Sc5In2Bi2 [Cmce]
functional: r²SCAN+rVV10
mean Bader charge (Sc): 1.46 e
mean Bader charge (In): -1.92 e
mean Bader charge (Bi): -1.73 e